DFT results

| Crystal | Symmetry | Case | Method | Remark | Result | experiment |
|---|---|---|---|---|---|---|
| CaLaCu₂ | P6₃/mmc, no. 194 | - | DFT-r2SCAN | - | DOS(EF) 0.90 per eV per atom | - |
| Sr2Ag2NiO2Se2 | I4/mmm | - | harmonic phonons (r2SCAN, with PBEsol+U's Born charges) | - | r2SCAN-calculated lowest optical vibrational frequency at Γ (minus sign for imaginary modes) 23 cm^-1; maximum Γ-point phonon frequency ω_max (r²SCAN, no non-analytic term correction) 445 cm^-1; ω_min at cell-doubling q-points (r2SCAN, negative if imaginary) 24 cm^-1; most negative vibrational frequency with the r2SCAN meta-GGA (0 if all frequencies are real) -16 cm^-1; maximum phonon frequency (r2SCAN) 525 cm^-1 | - |
| Nb₄W₃Mo₄ | - | film with its surfaces parallel to the (110) planes, ca. 9 Å thick, in the ordered crystal's own setting, outermost W sites occupied by Co | HSEsol | - | theoretical band gap Eg 0.00 eV | - |
| TiVF6 | R-3 | - | r2SCAN+U | - | electron effective mass in the ab plane 6.9 mₑ; electron m* (∥ c) 8.6 mₑ | - |
| V₅Mn₄C₃ | I4/mmm, no. 139 | double counting: fixed, bands: pbesol, kelvin: 600 | PBEsol+DMFT at 600 K with a fixed double counting | - | relative DMFT spectral weight of the magnetic ions at the poorer gap edge (taken as 0 for no gap or a gap set by a wide band) 0.00 % | - |
| HfZr2Ni4Sb4 | I-42m | - | DFT-r2SCAN | without LO-TO splitting | highest Γ-point phonon frequency 246 cm^-1 | - |
| La₂TaON₃ | Immm, no. 71 | - | DFT-r2SCAN | - | distance to the convex hull 88 meV/atom; crystal binding energy relative to isolated atoms 6.74 eV atom⁻¹; volumetric mass density 8.25 g/cc; ΔHf (incl. SOC) -2.023 eV atom⁻¹ | - |
| BaNiNpSe₃ | Cmcm, no. 63 | - | r2SCAN+rVV10 | - | net magnetization 0.50 μ_B/atom | - |
| antifluorite Rb₂Te | Fm3̄m, no. 225 | - | r2SCAN+rVV10 | - | 1D u_rms(Rb) at 298 K 0.184 Å; 1D u_rms(Te) at 298 K 0.167 Å | - |
| bcc Fe | - | - | r2SCAN+D3 | - | bulk modulus B0 182 GPa | bulk modulus = 170 GPa (α) |
| C₂₁H₁₉P | P1, no. 1 | - | r2SCAN+rVV10 | - | theoretical minimum direct energy gap 2.99 eV | - |
| Ca₄AgO₅ | I4/m, no. 87 | - | DFT-HSE06 | - | theoretical band gap Eg 0.00 eV | - |
| Nb₆AlGaC₂ | Amm2, no. 38 | (010) plane strained biaxially by +3%, remaining dimensions unchanged | DFT-PBEsol | - | elastic strain energy 33.25 meV/atom; ⟨σ∥⟩ (tension positive) 11.27 GPa | - |
| CaY₂F₈ | C2/m, no. 12 | - | DFT-r2SCAN | elastically unstable | volumetric mass density 4.42 g/cc | - |
| hexagonal V₅Si₃ | - | - | DFT-r2SCAN | - | rms thermal displacement of V atoms parallel to c at 298 K 0.065 Å; V RMS displacement ⊥ c at 298 K 0.062 Å; rms thermal displacement of Si atoms parallel to c at 298 K 0.073 Å; Si RMS displacement ⊥ c at 298 K 0.060 Å | - |
| TlScI₄ | C2/m, no. 12 | - | r2SCAN+rVV10 | - | distance to the convex hull 46 meV/atom; crystal binding energy relative to isolated atoms 3.22 eV atom⁻¹; volumetric mass density 5.27 g/cc; ΔHf (incl. SOC) -1.115 eV atom⁻¹ | - |
| K2NiF4-type Ca₂GeO₄ | - | (110) surface plane, terminated by a half-occupied layer of O over Ca₂GeO₂, from the bulk band edges | DFT-HSE06 | - | surface electron affinity 2.16 eV | - |
| Sc3Ni2Au | P4/mmm | - | DFT-r2SCAN | - | Fermi-level DOS projected onto Sc 3d orbitals (per eV per Sc atom) 0.63; Fermi-level DOS projected onto Ni 3d orbitals (per eV per Ni atom) 0.49; Fermi-level DOS projected onto Au 5d orbitals (per eV per Au atom) 0.090 | - |
| Cd₂ZnS₂Se | Cm, no. 8 | neutral V_{S} (next to 4 Cd), 24-atom simulation cell | DFT-r2SCAN | - | theoretical largest eigenvalue gap in the neighborhood of the Fermi level 1.705 eV; theoretical E_gap (HOMO-LUMO) 1.705 eV | - |
| Sr₆Ca₂CoFe₇O₂₄ | Cmm2, no. 35 | - | r2SCAN+U | - | heat of formation -2.18 eV atom⁻¹ | - |
| CaY₂SnO₆ | R3, no. 146 | - | DFT-r2SCAN | - | elastic modulus c11 253 GPa; elastic modulus c12 126 GPa; elastic modulus c13 87.3 GPa; elastic modulus c33 173 GPa; elastic modulus c44 65.9 GPa; elastic modulus c14 5.3 GPa | - |
| Ru(0001) on spinel-structured MgGa₂O₄(001) | - | - | r2SCAN+rVV10 | this method failed a lab check: a work of adhesion's change between two substrates | work of separation 1.31 J m-2; W_adh (upper limit 2 × metal surface energy) 1.31 J m-2; θc 127 deg | - |
| Zr₂Ta₄In₃C₃ | C2/c, no. 15 | - | DFT-r2SCAN | - | zirconium 4d occupation number per atom 3.0; EF-referenced center of mass of the occupied Zr 4d partial DOS -3.05 eV; tantalum 5d occupation number per atom 3.9; EF-referenced center of mass of the occupied Ta 5d partial DOS -3.33 eV; indium 5s occupation number per atom 1.1; EF-referenced center of mass of the occupied In 5s partial DOS -6.13 eV | - |
| Ca₄N₂ClI | R3̄m, no. 166 | - | DFT-r2SCAN | - | lowest optical phonon frequency at Γ (imaginary shown as negative) 64.88 cm^-1; average lattice thermal conductivity at 300 K 4.383 W/(m K); lattice thermal conductivity κ⊥ (normal to c) at 300 K 5.755 W/(m K); c-axis κ_lat at 300 K 1.640 W/(m K); isotopically pure lattice thermal conductivity κ_pure at 300 K, averaged over x, y and z 4.439 W/(m K) | - |
| CaTi₂O₅ | Cmcm, no. 63 | - | DFT-r2SCAN | - | energy offset between the first and second valence bands 0.02 eV | - |
| Zr5Te8 | C2/m | (11-1) surface, ending in 2 Te over Zr2Te2 | r2SCAN+rVV10 | - | average surface stress (fxx + fyy)/2 (positive in tension) 0.5 N/m | - |
| Y₈PSe₃S₄ | R3̄m, no. 166 | - | DFT-r2SCAN | metallic, and in good metals electrons carry most of the heat | K/μ 1.84; longitudinal sound velocity vL 5.49 km s⁻¹; shear-wave speed cs 3.08 km s⁻¹; average sound speed v_avg 3.43 km s⁻¹; Debye temperature θD 362 K; minimum lattice contribution to the thermal conductivity 0.82 W/(m K) | - |
| CaLa₂Al | P4/mmm, no. 123 | - | DFT-r2SCAN | - | highest-frequency Al NQR line 2.04 MHz | - |
| CsAmSe₂ | R3̄m, no. 166 | - | r2SCAN+rVV10 | - | Im ε_inter at ħω = 0.75 eV 2.8; Im ε_inter at ħω = 1.25 eV 0.54; Im ε_inter at ħω = 2 eV 2.3 | - |
| Sc₂ZrCu₄Ge₄ | Immm, no. 71 | - | DFT-r2SCAN | - | color coordinate L* 77; CIELAB red-green coordinate a* -2; b* (CIELAB color) 1; C*ab 2 | - |
| La3AuSnSe7 | P63 | - | r2SCAN+rVV10 | - | lanthanum 5d occupation number per atom 1.8; lanthanum 4f occupation number per atom 0.2; centroid of the occupied La 4f PDOS (E_VBM = 0) -1.30 eV; gold 5d occupation number per atom 9.5; centroid of the occupied Au 5d PDOS (E_VBM = 0) -3.47 eV; tin 5s occupation number per atom 1.2 | - |
| CsRb₂ZrCl₈ | P2/m, no. 10 | - | r2SCAN+rVV10 | - | cesium 5p occupation number per atom 6.0; centroid of the occupied Cs 5p PDOS (E_VBM = 0) -6.84 eV; rubidium 4p occupation number per atom 6.0; centroid of the occupied Rb 4p PDOS (E_VBM = 0) -9.18 eV; zirconium 4d occupation number per atom 2.4; chlorine 3p occupation number per atom 5.5 | - |